First-principles data

compound & symmetry & theory & remark & result \\
\hline
SrZnFe(PO4)2 & P-1 & r2SCAN+U & - & E above hull 9 meV/atom; crystal density 4.25 g/cm^3 \\
PuMoF6 & C2/m & r2SCAN+U & - & E above hull 94 meV/atom; crystal density 6.77 g/cm^3; SOC-corrected formation energy -3.386 eV/atom \\
C$_{15}$H$_{16}$N$_4$O$_2$ & P$\bar{1}$, #2 & r2SCAN+rVV10 & - & E above hull 168 meV/atom; cohesive energy E$_c$ 4.97 eV/atom; crystal density 1.47 g/cm^3 \\
Cs$_2$U(PO$_4$)$_2$ & P$\bar{3}$m1, #164 & r2SCAN+U & - & E above hull 0.0 meV/atom; crystal density 4.33 g/cm^3 \\
InCrI6 & C2 & r2SCAN+U+rVV10 & - & E above hull 7 meV/atom; crystal density 5.21 g/cm^3; SOC-corrected formation energy -0.573 eV/atom \\
Li$_3$PaSe$_4$ & P2/c, #13 & r²SCAN & - & E above hull 0.0 meV/atom; cohesive energy E$_c$ 4.18 eV/atom; crystal density 5.30 g/cm^3; SOC-corrected formation energy -1.532 eV/atom \\
Na$_5$AgS$_3$ & C2/c, #15 & r²SCAN & - & E above hull 36 meV/atom; cohesive energy E$_c$ 2.97 eV/atom; crystal density 2.66 g/cm^3 \\
Tl$_2$AuBr$_4$ & P4/mmm, #123 & r2SCAN+rVV10 & - & E above hull 45 meV/atom; cohesive energy E$_c$ 2.66 eV/atom; crystal density 6.53 g/cm^3; SOC-corrected formation energy -0.544 eV/atom \\
Na$_2$CaFeCl$_6$ & P1, #1 & r2SCAN+U & - & E above hull 25 meV/atom; crystal density 2.44 g/cm^3 \\
C8H7N3O3 & Cc & r2SCAN+rVV10 & - & E above hull 434 meV/atom; cohesive energy E$_c$ 4.89 eV/atom; crystal density 1.58 g/cm^3 \\
PbB$_4$S$_7$ & Pmn2$_1$, #31 & r²SCAN & - & E above hull 14 meV/atom; cohesive energy E$_c$ 4.55 eV/atom; crystal density 4.02 g/cm^3; SOC-corrected formation energy -0.504 eV/atom \\
Zn$_2$(SeO$_3$)F$_2$ & Pnma, #62 & r²SCAN & - & E above hull 0.0 meV/atom; cohesive energy E$_c$ 3.71 eV/atom; crystal density 5.11 g/cm^3 \\
K$_2$CeEr$_2$S$_6$ & C2/m, #12 & r2SCAN+rVV10 & 4f levels left out & E above hull 40 meV/atom; crystal density 4.09 g/cm^3 \\
Sm(OH)$_2$Br & P2$_1$/m, #11 & r2SCAN+rVV10 & 4f levels left out & E above hull 0.0 meV/atom; crystal density 5.70 g/cm^3 \\
HoOCl & P4/nmm & r²SCAN & 4f levels left out & E above hull 24 meV/atom; crystal density 7.24 g/cm^3 \\
LiAg2AsBr6 & R3 & r2SCAN+rVV10 & - & E above hull 39 meV/atom; cohesive energy E$_c$ 2.67 eV/atom; crystal density 4.89 g/cm^3 \\
Mn$_2$SiF$_8$ & C2/m, #12 & r2SCAN+U & - & E above hull 43 meV/atom; crystal density 3.97 g/cm^3 \\
TiTa$_3$(PO$_4$)$_6$ & P1, #1 & r2SCAN+U & - & E above hull 0.0 meV/atom; crystal density 3.98 g/cm^3; SOC-corrected formation energy -2.826 eV/atom \\
Tl2BaThSe4 & P2/m & r2SCAN+rVV10 & - & E above hull 53 meV/atom; cohesive energy E$_c$ 4.52 eV/atom; crystal density 6.88 g/cm^3; SOC-corrected formation energy -1.471 eV/atom \\
La$_2$MoO$_6$ & I$\bar{4}$2m, #121 & r²SCAN & - & E above hull 84 meV/atom; cohesive energy E$_c$ 6.49 eV/atom; crystal density 5.23 g/cm^3 \\
NaCu$_3$F$_7$ & C2/c, #15 & r²SCAN & - & E above hull 1 meV/atom; cohesive energy E$_c$ 3.77 eV/atom; crystal density 4.41 g/cm^3 \\
K$_2$CdUS$_4$ & P2/m, #10 & r2SCAN+rVV10 & - & E above hull 24 meV/atom; cohesive energy E$_c$ 4.17 eV/atom; crystal density 4.59 g/cm^3; SOC-corrected formation energy -1.482 eV/atom \\
La$_4$Cu$_4$O$_4$Se$_3$S & P4mm, #99 & r²SCAN & - & E above hull 0.0 meV/atom; cohesive energy E$_c$ 5.56 eV/atom; crystal density 6.64 g/cm^3 \\
Li$_2$Cu$_3$SbO$_8$ & R$\bar{3}$, #148 & r²SCAN & - & E above hull 35 meV/atom; cohesive energy E$_c$ 4.08 eV/atom; crystal density 4.95 g/cm^3; SOC-corrected formation energy -1.213 eV/atom \\